Ag1 F2 Li1 (space group R3̄m, rhombohedral) | PBEsol | volume of the unit cell (hexagonal axes, Z = 3): 140.6 Å³ | volume per atom: 11.72 Å³
BaCu (space group Cmcm) | optB88-vdW | volume of the unit cell (Z = 4): 255.1 Å³
WMoN2 (space group P3m1) | r2SCAN | volume of the unit cell: 161.7 Å³ | number of formula units Z: 4
ordered Hf₀.₅ZrTi₀.₅Fe₃Al (space group P3m1, trigonal) | r2SCAN | volume of the unit cell (12 atoms): 177.1 Å³ | volume per atom: 14.76 Å³
C1 Ga2 S1 (space group R3m, rhombohedral) | PBEsol (remark: doubtful) | volume of the unit cell (hexagonal axes): 190.4 Å³ | number of formula units Z: 3
Ag2SiSeTe2 (space group Cmc21) | PBEsol | volume of the unit cell (Z = 4): 657.5 Å³
Al1 As4 Ga5 P2 (space group Pmm2, orthorhombic) | PET-MAD-S 1.6 (machine-learned potential) | volume of the unit cell: 263.4 Å³ | number of atoms in the cell: 12
La12Rh2Ir5 (space group C2/m) | r2SCAN | volume of the unit cell: 1163 Å³ | number of formula units Z: 2 | volume per atom: 30.61 Å³
In1 Se1 (space group I4/mcm, tetragonal) | LAK | volume of the unit cell: 498.0 Å³ | number of atoms in the cell: 16
ordered ZnS₀.₂₅Se₀.₅Te₀.₂₅ (space group Ama2, orthorhombic) | PET-OMat-S (machine-learned potential) | volume of the unit cell: 772.3 Å³ | number of atoms in the cell: 32
AlGa3P2As2 (space group I4/mmm) | PBEsol | volume of the unit cell: 280.0 Å³ | number of formula units Z: 2 | volume per atom: 17.50 Å³
La3Y2Sb3As (space group P63/mcm) | r2SCAN | volume of the unit cell: 533.3 Å³ | number of formula units Z: 2